formula; symmetry; case; functional; remark; result; measured
hexagonal La2O3; P-3m1; -; r²SCAN shifted to the HSE06 gap; -; "direct absorption onset at α = 1 μm⁻¹ 5.63 eV; calculated absorption threshold measured from the band-gap energy 0.34 eV; direct absorption onset at α = 10 μm⁻¹ 5.76 eV; absorption coefficient at 589 nm from direct transitions 0.00 per μm; photovoltaic efficiency limit of a 0.5 μm film from direct optical transitions 0.0 %"; -
Ba5Sn3; I4/mcm; -; DFT-r2SCAN; -; "second-order elastic constant C11 46.0 GPa; second-order elastic constant C12 14.2 GPa; second-order elastic constant C13 14.8 GPa; second-order elastic constant C33 28.9 GPa; second-order elastic constant C44 15.3 GPa; second-order elastic constant C66 19.2 GPa"; -
Bi2CuMnS5; Cmc21, orthorhombic; -; DFT-r2SCAN; -; "Cu-site Vzz 2.44 ×10²¹ V/m²; EFG asymmetry parameter η at the Cu site 0.86; Cu quadrupolar coupling magnitude 13.0 MHz; Cu NQR frequency ν_NQR (highest line) 7.24 MHz; Mn-site Vzz 0.67 ×10²¹ V/m²; EFG asymmetry parameter η at the Mn site 0.77"; -
Ca2Cu2Al; C2/c, monoclinic; -; DFT-r2SCAN; -; "interband ε2 at 3 eV 4.0; interband ε2 at 5 eV 4.9"; -
ZnCr2O4; Fd-3m; -; DFT-HSE06; -; "ε∞ 4.38; index of refraction 2.09; optical anisotropy Δn 0.000; R (below Eg) 0.125; electronic polarisability 9.14 Å³ per formula unit"; -
Zn3MnTe4; P-43m, cubic; -; r²SCAN+rVV10; -; "K/G 2.40; longitudinal acoustic velocity 3.74 km/s; shear-wave speed cs 1.94 km/s; average elastic wave velocity vm 2.17 km/s; Debye characteristic temperature 210 K; minimum lattice thermal conductivity κ_min 0.45 W/m·K"; -
Pr2Ru3Ge5; Ibam; -; DFT-r2SCAN; -; "minimum ruthenium–germanium bond distance d_min 2.46 Å; minimum praseodymium–germanium bond distance d_min 3.02 Å"; -
Ti4NbCo; P4/mmm; -; DFT-r2SCAN; -; "minimum titanium–cobalt bond distance d_min 2.58 Å; nearest-neighbour Ti–Ti distance 2.82 Å; minimum titanium–niobium bond distance d_min 2.96 Å"; -
δ-GeS2; I41/acd, tetragonal; O_S defect, 32g position, fractional coordinates 0.03, 0.01, 0.88, growth environment where the defect forms most readily; r²SCAN+rVV10 with HSE06 band edges; further charges may be stable; E_form (EF at midgap) 0.52 eV; -
wurtzite BeO; -; nitrogen interstitial migration, triply negative; RPA+ on HSE06's orbitals; this method missed its lab check; activation energy for 3D migration 3.03 eV; -
PbTbCuSe3; Pnma, orthorhombic; -; DFT-r2SCAN; 4f levels left out; "E_above_hull 0.0 meV per atom; mass per unit volume 7.55 g/cm3; formation enthalpy with spin-orbit coupling -1.156 eV atom⁻¹"; PbTbCuSe3 (orthorhombic): density = 7.651 g/cm³ (calculated from X-ray cell)
Ca2Ni3Ge2; Pmma, orthorhombic; -; DFT-r2SCAN; -; "mean Ca Bader volume 14.4 Å3; mean Ni Bader volume 15.4 Å3; mean Ge Bader volume 24.8 Å3"; -
cubic perovskite CsSnBr3; -; negative charge carriers (e⁻); HSE06+SOC; -; "Seebeck coefficient at 600 K and a carrier concentration of 1e+18 cm⁻³ -327 uV/K; Seebeck coefficient at 600 K and a carrier concentration of 1e+19 cm⁻³ -187 uV/K; Seebeck coefficient at 600 K and a carrier concentration of 1e+20 cm⁻³ -100 uV/K"; -
BeZnTe2; Pna21; (010) surface, 8.2 Å film; rSCAN; -; surface electron affinity (EA) 3.1 eV; -
Ba2Sb3; P21/c, monoclinic; -; r²SCAN+SOC; -; "SOC-induced valence-band spin splitting 0.00 meV; valence-band spin-splitting constant 0.00 eV Å; SOC-induced conduction-band spin splitting 0.00 meV; SOC-induced spin-splitting parameter α (conduction band) 0.00 eV Å"; -
Th2Zn; I4/mcm, tetragonal; -; DFT-r2SCAN; -; compression modulus 70 GPa; -
Ti4RhGa3; P4/mmm, tetragonal; -; DFT-r2SCAN; -; "real part of the dielectric function at 633 nm -3.3; ε2 at 633 nm 25"; -
B2 YbCd; -; Sn_Cd defect, 1 out of 16; DFT-r2SCAN; doubtful; density of electronic states g(E) within roughly 0.4 eV on either side of the Fermi level 5.482 states/eV per atom; -
Sc5GaAl2; I4/mcm, tetragonal; -; DFT-r2SCAN; -; V/N 21 Å³ per atom; -
Mg2In; P-62m; -; DFT-r2SCAN; -; "pressure dependence ∂νi/∂P of the highest-frequency vibration 8.1 cm-1/GPa; Grüneisen constant of the highest-frequency vibration 1.57; minimum mode Grüneisen parameter γ_min (ω ≥ 50 cm-1) 0.8; B 46 GPa"; -
Fe3(SO4)4·2H2O; P21/c, monoclinic; -; r²SCAN+U shifted to the HSE06 gap; -; "refractive index in the long-wavelength limit 1.81; ε∞ 3.26; optical constant n at 589 nm 1.82; Δn(λ → ∞) 0.025; optical anisotropy Δn (589 nm) 0.141; direct absorption onset at α = 1 μm⁻¹ 1.09 eV"; -
Sb4S3; R-3m, rhombohedral; -; HSE06+SOC; -; "intrinsic a-axis thermopower at 300 K 26 uV/K; intrinsic a-axis thermopower at 600 K 40 uV/K; intrinsic a-axis thermopower at 900 K 39 uV/K"; -
Na3AgO2 (110)/ZnGa2O4 (100); -; -; r²SCAN+rVV10; -; "shortest distance across the interface 1.87 Å; interface dipole -3.96 eV"; -
crystalline Nb3MoN4 on amorphous HfO2; -; -; DFT-r2SCAN; a learned potential made the glass; "metal work function after separation from the dielectric 3.060 eV; work per unit area to separate the interface without relaxation 2.284 J m-2"; -
Pd/GaAs junction with both sides (001)-oriented; -; -; DFT-r2SCAN; "an idealized interface; this method failed its lab check on Si and Ge"; "n-type Schottky barrier ΦBn 0.55 eV; SBH for holes 0.41 eV"; -
Mg3N2; R-3c; -; DFT-r2SCAN; -; "wavenumber of the lowest-lying optical phonon at the Brillouin zone centre (negative if imaginary) 229.1 cm⁻¹; directionally averaged lattice thermal conductivity κL at 300 K 16.72 W/m·K; κL (⊥ c, 300 K) 16.30 W/m·K; c-axis κ_lat at 300 K 17.56 W/m·K; isotopically pure lattice thermal conductivity κ_pure at 300 K, averaged over x, y and z 17.53 W/m·K"; -
YCu4Al2; I4/mmm, tetragonal; -; DFT-r2SCAN; -; magnetization M 0.0 μB/atom; -
LaPu2I6; C2/m; -; r²SCAN+rVV10; -; "ħω_p 1.03 eV; Fermi-surface rms average of vF 1.54 ×10⁵ m/s; ρλ 103 ×10⁻¹⁶ Ω m²; plasma frequency along the direction where it is lowest 0.18 eV; ħω_p (max) 1.70 eV; ρ0λ along the best axis 42.6 ×10⁻¹⁶ Ω m²"; -
CsMnGe2Br8; P-1, triclinic; -; r²SCAN+U+rVV10; -; "E_above_hull 121 meV per atom; mass per unit volume 4.08 g/cm3"; -
Sc6BiAs2Se3; C2/m, monoclinic; -; DFT-HSE06; -; V/N 21 Å³ per atom; -
Ti2NbCo8Al; Fmmm; +2% biaxial strain in the (001) plane; DFT-r2SCAN; -; V/N 12 Å³ per atom; -
Li2BaCaSb2; P-3m1, trigonal; -; optB88-vdW; -; Debye temperature derived from elastic moduli 281.7 K; -